Computed values

tetragonal Ti3Pd2Zn (space group P4mm) by r²SCAN => spectral reflectance R(λ) at 450 nm 54 %, spectral reflectance R(λ) at 550 nm 57 %, spectral reflectance R(λ) at 633 nm 56 %, spectral reflectance R(λ) at 650 nm 55 %
Ta3Al2N (space group P4132) by r²SCAN => stiffness matrix element C11 382 GPa, stiffness matrix element C12 149 GPa, stiffness matrix element C44 144 GPa
low-temperature libethenite (Cu2(PO4)(OH)) by r²SCAN => effective electron mass at 15° to the a* axis 5.7 m0, electron effective mass along the b axis 16 m0, electron mass 15° off the c-axis 25 m0
monoclinic V12O29 (space group C2/m) by r²SCAN => dNN(V–O) 1.55 Å
monoclinic BiVO4 (space group C2/m) by GGA-PBEsol => lowest q = 0 optical phonon frequency ν_opt (minus sign if imaginary) -72.97 1/cm, average high-frequency dielectric constant 5.282, directionally averaged long-wavelength refractive index 2.298 [experiment: BiVO4 (phase not stated): refractive index = 2.45 (single crystal, at 670 nm, mean refractive index)]
amorphous Na0.34Al0.31Si0.2Mg0.15O1.19 by r2SCAN+rVV10 (remark: a learned potential made the glass) => harmonic phonon specific heat at 500 K 1.04 J g⁻¹ K⁻¹, harmonic phonon specific heat at 600 K 1.09 J g⁻¹ K⁻¹
trigonal ordered Mg0.5Cd0.5S (space group P3m1), p-type carriers by HSE06 + spin-orbit coupling => max. power factor/τ (T = 300 K) 11 ×10¹⁰ W/(m K² s), max. power factor/τ (T = 600 K) 29 ×10¹⁰ W/(m K² s), max. power factor/τ (T = 900 K) 49 ×10¹⁰ W/(m K² s)
tetragonal ErZnAsO (space group P4/nmm) by HSE (remark: 4f levels left out) => calculated energy gap 1.73 eV
tetragonal HfNb4Cu2 (space group I4mm) by r²SCAN => mass density 9.55 g/cm³, formation energy with respect to competing phases 67 meV atom⁻¹, cohesion energy 5.71 eV atom⁻¹, N(EF) 0.92 per eV per atom
Zr2NbGe2 (space group P4/mbm) by r²SCAN => stiffness matrix element C11 285 GPa, stiffness matrix element C12 95.9 GPa, stiffness matrix element C13 92.1 GPa, stiffness matrix element C33 230 GPa, stiffness matrix element C44 112 GPa, stiffness matrix element C66 92.7 GPa
rhombohedral Zn6S3Se2Te (space group R3m) by r²SCAN => E_f -0.82 eV atom⁻¹
monoclinic LiAgV2O4F4 (space group P2/c), CB electrons by r2SCAN + spin-orbit coupling (remark: The electrons are so heavy that they may hop rather than move in bands, which the calculation assumes) => thermoelectric power (TEP) at 900 K with doping of 1e+18 per cubic centimetre -864 uV/K, thermoelectric power (TEP) at 900 K with doping of 1e+19 per cubic centimetre -666 uV/K, thermoelectric power (TEP) at 900 K with doping of 1e+20 per cubic centimetre -467 uV/K, thermoelectric power (TEP) at 900 K with doping of 1e+21 per cubic centimetre -266 uV/K
NiRh2O4 (space group I41/amd) by r2SCAN+U and HSE06 => ωLO,max 641 1/cm
triclinic BaAg2SiTe3Se (space group P1) by HSE => clamped-ion dielectric permittivity ε(∞) 7.46, real part of the refractive index 2.73, linear birefringence 0.257, below-bandgap Fresnel reflectance 0.215, high-frequency polarizability α∞ 39.2 Å³ per formula unit
trigonal HfZrSe2Te2 (space group P-3m1), point defect Te_Se[0] (next to 3 Hf), 48-atom cell by rVV10 => DOS near EF (about ±0.4 eV) 0.244 states/eV per atom
rhombohedral MgMn(CO3)2 (space group R-3), at 600 K by r2SCAN+U => upper cut-off frequency enclosing 50% of the integrated spectral thermal conductivity κ(ω) for 100 nm grains 119 1/cm, upper cut-off frequency enclosing 90% of the integrated spectral thermal conductivity κ(ω) for 100 nm grains 271 1/cm
rhombohedral SrBi2O4 (space group R-3m), isolated sheet, 2 layers by r2SCAN+D3(BJ) => cleaving energy 0.33 J/m²
AgInTe2O8 (space group C2/m), +3% biaxial strain in the (001) plane by HSE => calculated minimum direct band gap 1.990 eV, E_strain 7.325 meV atom⁻¹, average in-plane stress (σxx + σyy)/2 (tensile > 0) 2.224 GPa
layered perovskite Ca3Ti2O7, (1 1 0) face, terminated by O (out of CaO), with Ca (out of CaO) and O beneath by r²SCAN => mean of the two principal surface stresses (tension positive) 0.4 N/m
trigonal Y2Pt6Ge (space group P-3m1) by r²SCAN => small-sphere absorption in water over the 400–700 nm range 14 μm²/μm³, small-sphere absorption in water over the 700–1350 nm range 5.0 μm²/μm³
monoclinic Hg(NO3)(OH) (space group P2_1/c), CB electrons by HSE06 + spin-orbit coupling => max. power factor/τ (T = 300 K) 3.5 ×10¹⁰ W/(m K² s), max. power factor/τ (T = 600 K) 9.6 ×10¹⁰ W/(m K² s), max. power factor/τ (T = 900 K) 17 ×10¹⁰ W/(m K² s)
rhombohedral Al4BP5 (space group R3m) by DD-RSH-CAM => calculated energy gap 1.93 eV
orthorhombic Fe2Co3PtNi2 (space group Cmmm) by PET-OMat-S (machine-learned potential) => B0 186 GPa
trigonal Mg2Al4C4H (space group P3m1), no spin by r²SCAN => E_f -0.05 eV atom⁻¹